DFT results

DFT (PBE) gives CaMg2N2 in P-3m1 a cell volume of 66.97 Å³ and a number of formula units Z of 1.

TM gives tetragonal LaVO4 in I41/amd a cell volume (24 atoms) of 364.5 Å³.

DFT (PBEsol) predicts that Ge1 Pb3 Sn2 in Imm2, No. 44 has a cell volume of 428.5 Å³, a number of formula units Z of 2 and a volume per atom of 35.71 Å³.

SevenNet-l3i5+D3(BJ) (machine-learned potential) gives C12H24N2S2 in P-1 a cell volume of 342.8 Å³ and a number of atoms in the cell of 40.

hybrid DFT (HSE06) predicts that Ag1 Cs1 F4 Rb2 in Imm2, No. 44 has a cell volume of 365.5 Å³ and a number of atoms in the cell of 16.

r2SCAN+U predicts that Sr3Mn2ZrO9 in P-3m1 has a cell volume (Z = 1) of 178.9 Å³.

DFT (r2SCAN) gives Ca2 O6 Si1 Te1 in Cmc21, No. 36 a cell volume of 554.4 Å³ and a number of formula units Z of 4.

hybrid DFT (HSE06) predicts that As1 C2 Se1 Zr4 in P-6m2, No. 187 has a cell volume of 129.9 Å³, a number of formula units Z of 1 and a volume per atom of 16.23 Å³.